YCu2In in P6_3/mmc, #194 | r²SCAN | Y-4d N(EF) per eV per Y atom 1.11 | Cu-3d N(EF) per eV per Cu atom 0.13 | In-5s N(EF) per eV per In atom 0.023 | In-5p N(EF) per eV per In atom 0.59
MnFe14Ge in Cmmm, #65 | r²SCAN | Mn-3d N(EF) per eV per Mn atom 0.81 | Fe-3d N(EF) per eV per Fe atom 0.58 | Ge-4s N(EF) per eV per Ge atom 0.059 | Ge-4p N(EF) per eV per Ge atom 0.19
CaCuAu4Ga2 in R-3m, #166 | r²SCAN | Ca-3d N(EF) per eV per Ca atom 0.30 | Cu-3d N(EF) per eV per Cu atom 0.10 | Au-5d N(EF) per eV per Au atom 0.090 | Ga-4s N(EF) per eV per Ga atom 0.11 | Ga-4p N(EF) per eV per Ga atom 0.45
MnIr5Al6 in Cmmm, #65 | r²SCAN | Mn-3d N(EF) per eV per Mn atom 0.77 | Ir-5d N(EF) per eV per Ir atom 0.16 | Al-3p N(EF) per eV per Al atom 0.064
Zr3Fe2Ge4 in C2/m, #12 | r²SCAN | Zr-4d N(EF) per eV per Zr atom 0.46 | Fe-3d N(EF) per eV per Fe atom 0.68 | Ge-4s N(EF) per eV per Ge atom 0.014 | Ge-4p N(EF) per eV per Ge atom 0.093
Ca2InN in R-3m, #166 | r²SCAN | Ca-3d N(EF) per eV per Ca atom 0.11 | In-5s N(EF) per eV per In atom 0.064 | In-5p N(EF) per eV per In atom 0.69 | N-2p N(EF) per eV per N atom 0.076
Ba2Sr4Ca5 in C2/m, #12 | r²SCAN | Ba-5d N(EF) per eV per Ba atom 1.10 | Sr-4d N(EF) per eV per Sr atom 0.72 | Ca-3d N(EF) per eV per Ca atom 0.55
TaNb3Zn8 in P3m1, #156 | r²SCAN | Ta-5d N(EF) per eV per Ta atom 0.77 | Nb-4d N(EF) per eV per Nb atom 0.80 | Zn-3d N(EF) per eV per Zn atom 0.012
Ba2In2Al in C2/m, #12 | r²SCAN | Ba-5d N(EF) per eV per Ba atom 0.44 | In-5s N(EF) per eV per In atom 0.023 | In-5p N(EF) per eV per In atom 0.46 | Al-3p N(EF) per eV per Al atom 0.24
Sr2Rh3Ge in R-3m, #166 | r²SCAN | Sr-4d N(EF) per eV per Sr atom 0.16 | Rh-4d N(EF) per eV per Rh atom 0.59 | Ge-4s N(EF) per eV per Ge atom 0.027 | Ge-4p N(EF) per eV per Ge atom 0.44
Ni6AlSi in P4/mmm | r²SCAN | Ni-3d N(EF) per eV per Ni atom 0.71 | Al-3p N(EF) per eV per Al atom 0.19 | Si-3p N(EF) per eV per Si atom 0.21
Mg2HfPd2 in Cmmm, #65 | r²SCAN | Hf-5d N(EF) per eV per Hf atom 0.77 | Pd-4d N(EF) per eV per Pd atom 0.18